DFT results

We ran PBEsol on NaNdO2 [R-3m] and found that its cell volume V (hexagonal axes, Z = 3) is 176.2 Å³.
When Ba2Zn3Ga [Pmm2, No. 25] is calculated with HISS, the unit cell volume is 174.4 Å³ and the number of atoms in the cell is 6.
We ran LDA on AlTaO4 [Pc] and found that its unit-cell volume is 113.6 Å³ and its number of formula units Z is 2.
We ran r2SCAN on Hf3TaC4 [Pmmm] and found that its unit-cell volume is 96.44 Å³ and its number of atoms in the cell is 8.
When RbInS2 [I-42d, No. 122] is calculated with r2SCAN+rVV10, the unit cell volume (16 atoms) is 470.7 Å³.
We ran r2SCAN on Ti3VCo2 [P4/mmm] and found that its cell volume V is 83.88 Å³ and its number of formula units Z is 1.
We ran PBEsol on Sr2ZnO2I2 [C2/m, No. 12] and found that its volume of the unit cell (Z = 2) is 336.4 Å³.
We ran r2SCAN+D3(BJ) on WMoP2I2 [Pmc21] and found that its volume of the conventional unit cell is 269.4 Å³, its number of formula units Z is 2 and its volume per atom is 22.45 Å³.